Within HSE06, the scandium tantalum sulfide ScTa3S6 (P6_3/mcm, No. 193) is found to have a unit cell volume of 371.0 Å³ and a number of formula units Z of 2. the beryllium zirconium nitride Be4ZrN4 (I422, No. 97) was studied in r2SCAN, where its unit cell volume (Z = 2) equals 161.8 Å³. Au2Sb (Fm-3m) was studied in BEEF-vdW, where its unit cell volume equals 294.9 Å³ and its number of atoms in the cell equals 12. YThBeAl2Si3 (P6_3mc, No. 186) was studied in r2SCAN, where its unit cell volume (16 atoms) equals 312.8 Å³ and its volume per atom equals 19.55 Å³. thallium pyrovanadate (Tl4V2O7) (P-3m1, No. 164) was studied in r2SCAN, where its unit cell volume (Z = 1) equals 237.5 Å³ and its volume per atom equals 18.27 Å³. Within WC, PdAu5Cu4 intermetallic (Cmmm, No. 65) is found to have a unit cell volume (Z = 2) of 292.7 Å³. the cesium chromium fluoride CsCrF4 (P-62m, No. 189) was studied in r2SCAN+rVV10, where its unit cell volume equals 300.6 Å³, its number of atoms in the cell equals 18 and its volume per atom equals 16.70 Å³. Within r2SCAN+rVV10, CAs2O5 (P1, No. 1) is found to have a unit cell volume of 111.6 Å³ and a number of formula units Z of 1. Within r2SCAN, nickel monosilicide (NiSi) (Fm-3m, No. 225) is found to have a unit cell volume of 104.2 Å³, a number of formula units Z of 4 and a volume per atom of 13.02 Å³. ordered InTe0.5Se0.5 (R3m, No. 160) was studied in PBE+D3(BJ), where its unit cell volume (hexagonal axes, 12 atoms) equals 382.7 Å³. Within PBEsol, YTiRh2 intermetallic (P4/mmm, No. 123) is found to have a unit cell volume of 67.26 Å³ and a number of atoms in the cell of 4. ScAs3Te6 (R3m, No. 160) was studied in HSE06+D3(BJ), where its unit cell volume (hexagonal axes) equals 790.0 Å³ and its number of formula units Z equals 3. yttrium niobate (YNbO4) (Cmmm, No. 65) was studied in MACE-MPA-0 (machine-learned potential), where its unit cell volume equals 165.2 Å³, its number of atoms in the cell equals 12 and its volume per atom equals 13.76 Å³. wurtzite GaAs (P63mc) was studied in GFN1-xTB (tight binding), where its unit cell volume equals 96.45 Å³, its number of atoms in the cell equals 4 and its volume per atom equals 24.11 Å³. Within PBEsol, Al3BN4 (P3m1) is found to have a unit cell volume (Z = 1) of 74.98 Å³. W2MoTe2Se2S2 (P3m1, No. 156) was studied in r2SCAN+rVV10, where its unit cell volume equals 197.1 Å³, its number of formula units Z equals 1 and its volume per atom equals 21.90 Å³.